First-principles data

- KLi2BiCl6 (R-3, #148): r²SCAN+rVV10 average electron effective mass 1.30 m0
- Cs2LiMnO4 (Cmc21, #36): r²SCAN+U maximum integrated spin magnetization within an atomic sphere 1.54 Bohr magnetons, mean spin-splitting energy over the uppermost 1 eV of the occupied bands 0.001 eV, average spin splitting in the lowest 1 eV of unoccupied states 0.003 eV, energy by which the best altermagnetic configuration is favored over the best non-altermagnetic one 0.0 meV per magnetic atom
- LiAu(IO3)4 (P-1): r²SCAN+rVV10 conduction-band density-of-states effective mass 5.4 m0, effective density of states in the conduction band at 300 K 3.2e+20 per cm³, energy of the next conduction band above the lowest one 1.53 eV, valence-band hole effective mass 2.2 m0, m_dh* 2.3 m0, effective density of states for holes at T = 300 K 8.7e+19 per cm³
- ZnPdO3 (R-3), at 600 K: DFT (r2SCAN) percentage ratio of third-order to harmonic forces under classical thermal sampling 19, 4ph percentage of the scattering rate of heat-carrying modes 20, wave-like tunneling share of κ_L in percent 7
- Ca3Zn8In (R3m, #160): DFT (r2SCAN) plasma frequency ω_p 4.36 eV, rms Fermi velocity ⟨v_F²⟩^(1/2) 6.23 ×10⁵ m/s, λ × ρ_0 17.3 ×10⁻¹⁶ Ω m², lowest free-carrier plasma energy 4.27 eV, highest plasma frequency ω_p in any direction 4.41 eV, figure of merit ρλ along the optimal transport axis 16.4 ×10⁻¹⁶ Ω m²
- TaRh4Al5 (P4/mmm, #123), Ge_Al (site 1 of 3), 1 in 20: DFT (r2SCAN) substitution energy E_sub 1.95 eV
- a-Te-Sb-Ge (32 at.% Sb and 20 at.% Ge, balance Te): r²SCAN with HSE06's shift (remark: a learned potential made the glass) real part of the refractive index at 1550 nm 5.284
- low quartz (silica), S_O–O_i complex: hybrid DFT (HSE06) (+/0) defect level above the top of the valence band 2.37 eV, (+/0) defect level below the bottom of the conduction band 5.42 eV, (0/2-) defect level above the top of the valence band 5.24 eV, (0/2-) defect level below the bottom of the conduction band 2.54 eV
- Ca2Rh3Pt2B4 (Fmmm, #69): DFT (PBEsol) bulk modulus B 169 GPa
- Sr4Fe4O11 (Cmmm), (021) surface, ending in Sr4O4 over O, from the bulk band edges: hybrid DFT (HSE06) surface electron affinity 2.26 eV
- ordered Ga0.5Al0.5N (Pna21, #33): hybrid DFT (HSE06) (remark: with a line 97% as strong at 583 cm⁻¹) strongest IR-active phonon frequency from the HSE06 hybrid functional 610 cm-1
- Ag2BeSiO4 (Pca21, #29): DFT (r2SCAN) mean atoms-in-molecules (AIM) charge on Ag 0.64 e, mean atoms-in-molecules (AIM) charge on Be 1.77 e, mean atoms-in-molecules (AIM) charge on Si 3.31 e, mean atoms-in-molecules (AIM) charge on O -1.59 e
- barium metasilicate (P-1, #2): DFT (r2SCAN) atomic volume 16.2 Å3/atom
- Pd3S (0 0 1) surface (Cmcm, #63), half a layer of Pd termination above Pd2S: DFT (r2SCAN) directionally averaged tensile surface stress 0.8 N/m
- Ca2MnIr3Si4 (P-4m2): DFT (r2SCAN) mean atoms-in-molecules (AIM) charge on Ca 1.41 e, mean atoms-in-molecules (AIM) charge on Mn 0.50 e, mean atoms-in-molecules (AIM) charge on Ir -2.11 e, mean atoms-in-molecules (AIM) charge on Si 0.75 e
- CsMo6Te7 (R-3, #148): hybrid DFT (HSE06) bandgap calculated with spin–orbit coupling (SOC) 0.00 eV